Simulation summary

[r2SCAN+rVV10] gadolinium ditelluride in #129: DOS(EF) (with SOC) = 0.21 per eV per atom
[r²SCAN] PaPuV2O8 in #1: DOS(EF) (with SOC) = 0.18 per eV per atom
[r²SCAN] LuPt2B in P6222: DOS(EF) (with SOC) = 0.15 per eV per atom, cohesive energy per atom with spin-orbit coupling (SOC) = 6.22 eV atom⁻¹
[r²SCAN] Ni4Pt3Zn in #5: DOS(EF) (with SOC) = 1.00 per eV per atom, cohesive energy per atom with spin-orbit coupling (SOC) = 4.54 eV atom⁻¹
[r²SCAN] Sr2PdSn3 in #8: DOS(EF) (with SOC) = 0.27 per eV per atom
[r²SCAN] VFe2Pt9 in #123: DOS(EF) (with SOC) = 0.71 per eV per atom, cohesive energy per atom with spin-orbit coupling (SOC) = 5.38 eV atom⁻¹
[r²SCAN] Ti2Ta2NbB6 in Cmmm: DOS(EF) (with SOC) = 0.19 per eV per atom, cohesive energy per atom with spin-orbit coupling (SOC) = 7.10 eV atom⁻¹
[r²SCAN] Nb2Pt3 in Immm: DOS(EF) (with SOC) = 0.57 per eV per atom, cohesive energy per atom with spin-orbit coupling (SOC) = 6.34 eV atom⁻¹
[r²SCAN] Sn in Pm-3m: DOS(EF) (with SOC) = 0.47 per eV per atom
[r²SCAN] Ba2Sr3Sn4 in P21/c: DOS(EF) (with SOC) = 0.92 per eV per atom
[r²SCAN] Pd14AuZn in #38: DOS(EF) (with SOC) = 1.16 per eV per atom
[r²SCAN] Zr10In3Sb3 in #189: DOS(EF) (with SOC) = 0.48 per eV per atom
[r²SCAN] Ag5Au6In in Immm: DOS(EF) (with SOC) = 0.29 per eV per atom
[r²SCAN] WNi14Zn in #123: DOS(EF) (with SOC) = 0.92 per eV per atom, cohesive energy per atom with spin-orbit coupling (SOC) = 4.58 eV atom⁻¹
[r²SCAN] SmIr4B4 in #86: DOS(EF) (with SOC) = 0.26 per eV per atom
[r²SCAN] Y2Au3InAl4 in #115: DOS(EF) (with SOC) = 0.32 per eV per atom
[r²SCAN] SrPdSnGe2 in #107: DOS(EF) (with SOC) = 0.34 per eV per atom
[r²SCAN] Sc4SnC2As in #187: DOS(EF) (with SOC) = 0.20 per eV per atom
[r²SCAN] Mg14ZrBi in #187: DOS(EF) (with SOC) = 0.45 per eV per atom
[r²SCAN] Li3Pa2USe6 in #12: DOS(EF) (with SOC) = 0.44 per eV per atom
[r²SCAN] Nb2W4Si5 in #72: DOS(EF) (with SOC) = 0.58 per eV per atom, cohesive energy per atom with spin-orbit coupling (SOC) = 6.34 eV atom⁻¹
[r²SCAN] HfNb2Zn in P4/mmm: DOS(EF) (with SOC) = 0.72 per eV per atom, cohesive energy per atom with spin-orbit coupling (SOC) = 5.09 eV atom⁻¹
[r²SCAN] LiNpRh2 in #123: DOS(EF) (with SOC) = 0.62 per eV per atom
[r²SCAN] HfZrZn in #107: DOS(EF) (with SOC) = 0.73 per eV per atom, cohesive energy per atom with spin-orbit coupling (SOC) = 4.56 eV atom⁻¹